ZrScB4 in P6/mmm by DFT-LDA => conventional cell volume (6 atoms) 58.32 Å³
Mg1 O1 by PET-MAD-S 1.6 (machine-learned potential) => conventional cell volume (8 atoms) 74.23 Å³
orthorhombic Al1 C4 Hf2 Nb1 in Pmmm by r2SCAN meta-GGA => conventional cell volume 92.60 Å³, number of atoms in the cell 8, volume per atom 11.57 Å³
IrSb in P63/mmc by TM => conventional cell volume 76.59 Å³, number of atoms in the cell 4, volume per atom 19.15 Å³
monoclinic Co1 Ni5 Si3 in P2₁/m by r2SCAN meta-GGA => conventional cell volume 380.9 Å³, number of formula units Z 4
rock salt ScN in Fm3̄m by DFT (PBEsol) => conventional cell volume 89.08 Å³, number of formula units Z 4
trigonal Br3 Ca1 In1 Se1 in P3m1 by r2SCAN+rVV10 => conventional cell volume (6 atoms) 191.8 Å³, volume per atom 31.97 Å³
tetragonal Ge2 Lu1 Ni2 in I4/mmm by r2SCAN meta-GGA => conventional cell volume (10 atoms) 154.1 Å³
trigonal O1 Ti6 in P3̄1c by GFN1-xTB (tight binding) => conventional cell volume 221.5 Å³, number of atoms in the cell 14
trigonal Be2 Cd4 Se1 Te5 in P3m1 by PET-OMat-S (machine-learned potential) => conventional cell volume 365.9 Å³, number of formula units Z 1, volume per atom 30.49 Å³
orthorhombic Nd2 Te3 in Pnma by r2SCAN meta-GGA => conventional cell volume (Z = 4) 661.6 Å³
trigonal C6 Cr2 Ta3 Ti1 in P3 by DFT (PBE) => conventional cell volume 132.8 Å³, number of atoms in the cell 12, volume per atom 11.07 Å³